{"formula": "PbSr5B2N4", "sg": "No. 139", "xc": "r²SCAN+rVV10", "unit cell volume (Z = 2) [Å³]": 464.4}
{"formula": "ZnCd2SSe2", "sg": "No. 156", "xc": "Stillinger-Weber (force field)", "unit cell volume (Z = 1) [Å³]": 150.3, "volume per atom [Å³]": 25.04}
{"formula": "SnTiSi", "sg": "No. 2", "xc": "r2SCAN", "unit cell volume [Å³]": 928.3, "number of formula units Z": 16}
{"formula": "Cs2SiF6", "sg": "No. 225", "xc": "r2SCAN", "unit cell volume (36 atoms) [Å³]": 701.3, "volume per atom [Å³]": 19.48}
{"formula": "ZnMg3Se4", "sg": "No. 65", "xc": "PBEsol", "unit cell volume [Å³]": 316.5, "number of atoms in the cell": 16, "volume per atom [Å³]": 19.78}
{"formula": "YLaSi2", "sg": "No. 38", "xc": "rMS-RPBEl", "unit cell volume [Å³]": 382.3, "number of formula units Z": 4, "volume per atom [Å³]": 23.90}
{"formula": "Cu6Ca3As3SbP2", "sg": "No. 157", "xc": "MACE-MPA-0 (machine-learned potential)", "unit cell volume (15 atoms) [Å³]": 296.0}
{"formula": "Cr2Hf2C3", "sg": "No. 12", "xc": "r2SCAN", "unit cell volume [Å³]": 165.1, "number of atoms in the cell": 14, "volume per atom [Å³]": 11.79}
{"formula": "Pu3SrTl2O12", "sg": "No. 12", "xc": "r2SCAN", "unit cell volume [Å³]": 603.7, "number of formula units Z": 2, "volume per atom [Å³]": 16.77}
{"formula": "ErSi", "sg": "Pnma", "xc": "r²SCAN+rVV10", "unit cell volume [Å³]": 164.8, "number of atoms in the cell": 8}
{"formula": "Lu", "sg": "No. 194", "xc": "PET-OMat-S (machine-learned potential)", "unit cell volume [Å³]": 59.02, "number of atoms in the cell": 2}
{"formula": "RhZrP", "sg": "No. 62", "xc": "r2SCAN", "unit cell volume (Z = 4) [Å³]": 183.5, "volume per atom [Å³]": 15.29}